Simulation summary

r²SCAN gives Ac4RhIr2 [C2/m] a d_NN(Ac–Ir) of 2.90 Å and a d_NN(Ac–Rh) of 3.06 Å. r2SCAN + SOC predicts that MnRhGa [P63/mmc] has a local orbital moment on Rh for spin quantisation along the c axis of 0.006 Bohr magnetons and a Rh orbital moment for magnetization along the a axis of 0.005 Bohr magnetons. r2SCAN+U predicts that NaMgUBr6 [P-31c] has a local magnetic moment on U of 2.79 Bohr magnetons. r²SCAN predicts that TaCoIrPt [Pmmm] has a calculated band gap with SOC of 0.00 eV. r2SCAN+rVV10 with HSE06 band edges gives the F_Se defect in Mg4Se3S [Pmn21] (crystallographic site 4b, atomic coordinates (0.25, 0.33, 0.12)) a FWHM at room temperature of the luminescence from hole capture by a centre of charge 0 of 0.55 eV. r²SCAN gives the (0001) Mn2FeTaO6 surface [R3] a surface energy σ of 0.89 J/m². HSE06 + SOC predicts that electrons in WO3 [Cmcm] has a thermoelectric power at room temperature and a carrier density of 1e+18 cm⁻³ of -418 μV K⁻¹, a thermoelectric power at room temperature and a carrier density of 1e+19 cm⁻³ of -234 μV K⁻¹, a thermoelectric power at room temperature and a carrier density of 1e+20 cm⁻³ of -129 μV K⁻¹ and a thermoelectric power at room temperature and a carrier density of 1e+21 cm⁻³ of -42 μV K⁻¹. r2SCAN+U predicts that Li4Fe(As3O9)2·4H2O [P-1] has a shear modulus G of 14 GPa and an elastic modulus of 34 GPa. r²SCAN predicts that the (1 1 0) HfZrCSi surface [P4/mmm] (5.0 Å thick) has a surface energy σ of 1.05 J/m². r²SCAN gives ZrTiCoPd [P4mm] a worst-axis resistivity scaling figure of merit ρ_0 × λ of 31.0 ×10⁻¹⁶ Ω m² and a charge-current spin polarization P_j of 29 %. r2SCAN+U shifted to the HSE06 gap gives NaCd2CrF8 [Cmmm] a direct-transition absorption onset at α = 1 × 10⁴ cm⁻¹ of 5.85 eV, a calculated blueshift of the absorption onset from the bandgap of 0.72 eV, a direct-transition absorption onset at α = 10 × 10⁴ cm⁻¹ of 7.49 eV, a linear absorption coefficient (direct transitions, 589 nm) of 0.00 per μm and an ideal solar conversion efficiency of a 0.5 micron thick PV cell without phonon-assisted absorption of 0.0 %. HSE06 gives hexagonal La2O3 [P-3m1] (temperature: 300) a lattice thermal conductivity along the c axis at room temperature (BTE, HSE06) of 3.09 W/(m K). HSE06 predicts that IrRuNiSi3 [Pm] has a volume per atom of 12.6 A^3/atom. PBEsol predicts that CuInGeS4 [I-4] (remark: doubtful) has a low-frequency dielectric constant of 10.7. r2SCAN with HSE06 band edges gives the Cl_O defect in monoclinic ZrO2 [P21/c] (Wyckoff 4e, x = 0.43, y = 0.17, z = 0.66) an unpaired-electron count n_unp at a net charge of +1 of 0.00, an unpaired-electron count n_unp at a net charge of 0 of 1 and an unpaired-electron count n_unp at a net charge of -1 of 0.00. r²SCAN gives Ba8Ru3N8 [C2/m] an E_form of -0.64 eV/atom.